{"compound": "monoclinic BaCu2F7", "space_group": "C2/c, #15", "method": "r2SCAN meta-GGA", "distance to the convex hull [meV per atom]": 0.0, "E_coh [eV atom⁻¹]": 4.15, "density of states at the Fermi energy [per eV per atom]": 0.13, "unenhanced Sommerfeld coefficient γ [mJ/(mol K²)]": 3.0, "ρ [g/cc]": 5.19}
{"compound": "tetragonal LiMg2Pt5", "space_group": "I4/mmm, #139", "method": "r2SCAN meta-GGA", "distance to the convex hull [meV per atom]": 0.0, "E_coh [eV atom⁻¹]": 4.89, "density of states at the Fermi energy [per eV per atom]": 0.56, "unenhanced Sommerfeld coefficient γ [mJ/(mol K²)]": 10.64, "ρ [g/cc]": 14.36, "ΔE_f with SOC [eV atom⁻¹]": -0.682}
{"compound": "Sr2PtBi2", "space_group": "C2/m", "method": "r2SCAN+rVV10", "distance to the convex hull [meV per atom]": 51, "E_coh [eV atom⁻¹]": 3.90, "density of states at the Fermi energy [per eV per atom]": 0.37, "unenhanced Sommerfeld coefficient γ [mJ/(mol K²)]": 4.30, "ρ [g/cc]": 8.72, "ΔE_f with SOC [eV atom⁻¹]": -0.844}
{"compound": "CaAuZn3", "space_group": "Cmcm", "method": "r2SCAN meta-GGA", "distance to the convex hull [meV per atom]": 38, "E_coh [eV atom⁻¹]": 2.39, "density of states at the Fermi energy [per eV per atom]": 0.43, "unenhanced Sommerfeld coefficient γ [mJ/(mol K²)]": 5.10, "ρ [g/cc]": 7.50, "ΔE_f with SOC [eV atom⁻¹]": -0.418}
{"compound": "cubic GaRu2Sn", "space_group": "Fm-3m, #225", "method": "r2SCAN meta-GGA", "distance to the convex hull [meV per atom]": 20, "E_coh [eV atom⁻¹]": 4.88, "density of states at the Fermi energy [per eV per atom]": 0.31, "unenhanced Sommerfeld coefficient γ [mJ/(mol K²)]": 2.92, "ρ [g/cc]": 10.84, "ΔE_f with SOC [eV atom⁻¹]": -0.203}
{"compound": "MgAg2Ga", "space_group": "Fm-3m", "method": "r2SCAN meta-GGA", "distance to the convex hull [meV per atom]": 8, "E_coh [eV atom⁻¹]": 2.69, "density of states at the Fermi energy [per eV per atom]": 0.20, "unenhanced Sommerfeld coefficient γ [mJ/(mol K²)]": 1.92, "ρ [g/cc]": 7.57}
{"compound": "orthorhombic CoLa3Sr", "space_group": "Cmmm, #65", "method": "r2SCAN meta-GGA", "distance to the convex hull [meV per atom]": 101, "E_coh [eV atom⁻¹]": 3.60, "density of states at the Fermi energy [per eV per atom]": 1.43, "unenhanced Sommerfeld coefficient γ [mJ/(mol K²)]": 16.80, "ρ [g/cc]": 5.09}
{"compound": "CaPd3P2", "space_group": "C2/m", "method": "r2SCAN meta-GGA", "distance to the convex hull [meV per atom]": 31, "E_coh [eV atom⁻¹]": 4.36, "density of states at the Fermi energy [per eV per atom]": 0.45, "unenhanced Sommerfeld coefficient γ [mJ/(mol K²)]": 6.36, "ρ [g/cc]": 7.02}
{"compound": "Ta4Nb3W", "space_group": "P4/mmm", "method": "r2SCAN meta-GGA", "distance to the convex hull [meV per atom]": 17, "E_coh [eV atom⁻¹]": 7.40, "density of states at the Fermi energy [per eV per atom]": 1.19, "unenhanced Sommerfeld coefficient γ [mJ/(mol K²)]": 22.48, "ρ [g/cc]": 13.9, "ΔE_f with SOC [eV atom⁻¹]": -0.017}
{"compound": "Sc4Pt3Zn", "space_group": "R-3m", "method": "r2SCAN meta-GGA", "distance to the convex hull [meV per atom]": 8, "E_coh [eV atom⁻¹]": 5.43, "density of states at the Fermi energy [per eV per atom]": 0.60, "unenhanced Sommerfeld coefficient γ [mJ/(mol K²)]": 11.36, "ρ [g/cc]": 9.65, "ΔE_f with SOC [eV atom⁻¹]": -1.087}
{"compound": "rhombohedral Ge2LaNi4", "space_group": "R-3m, #166", "method": "r2SCAN meta-GGA", "distance to the convex hull [meV per atom]": 47, "E_coh [eV atom⁻¹]": 4.79, "density of states at the Fermi energy [per eV per atom]": 0.79, "unenhanced Sommerfeld coefficient γ [mJ/(mol K²)]": 12.95, "ρ [g/cc]": 7.99}
{"compound": "Ba2GaGeAs", "space_group": "P21/m", "method": "r2SCAN+rVV10", "distance to the convex hull [meV per atom]": 87, "E_coh [eV atom⁻¹]": 3.79, "density of states at the Fermi energy [per eV per atom]": 0.02, "unenhanced Sommerfeld coefficient γ [mJ/(mol K²)]": 0.30, "ρ [g/cc]": 4.93}
{"compound": "monoclinic N4PaPu2Y", "space_group": "P2/m, #10", "method": "r2SCAN meta-GGA", "distance to the convex hull [meV per atom]": 0.0, "E_coh [eV atom⁻¹]": 6.29, "density of states at the Fermi energy [per eV per atom]": 0.17, "unenhanced Sommerfeld coefficient γ [mJ/(mol K²)]": 3.20, "ρ [g/cc]": 11.77, "ΔE_f with SOC [eV atom⁻¹]": -1.781}
{"compound": "orthorhombic N2PtRhSr2", "space_group": "Pmmm, #47", "method": "r2SCAN meta-GGA", "distance to the convex hull [meV per atom]": 0.0, "E_coh [eV atom⁻¹]": 4.80, "density of states at the Fermi energy [per eV per atom]": 0.30, "unenhanced Sommerfeld coefficient γ [mJ/(mol K²)]": 4.20, "ρ [g/cc]": 7.46, "ΔE_f with SOC [eV atom⁻¹]": -0.738}
{"compound": "monoclinic Al2PaRe", "space_group": "P2_1/m, #11", "method": "r2SCAN meta-GGA", "distance to the convex hull [meV per atom]": 6, "E_coh [eV atom⁻¹]": 5.63, "density of states at the Fermi energy [per eV per atom]": 0.61, "unenhanced Sommerfeld coefficient γ [mJ/(mol K²)]": 5.72, "ρ [g/cc]": 10.45, "ΔE_f with SOC [eV atom⁻¹]": -0.339}
{"compound": "rhombohedral AlZn16Zr2", "space_group": "R3m, #160", "method": "r2SCAN meta-GGA", "distance to the convex hull [meV per atom]": 22, "E_coh [eV atom⁻¹]": 2.21, "density of states at the Fermi energy [per eV per atom]": 0.22, "unenhanced Sommerfeld coefficient γ [mJ/(mol K²)]": 9.9, "ρ [g/cc]": 7.42}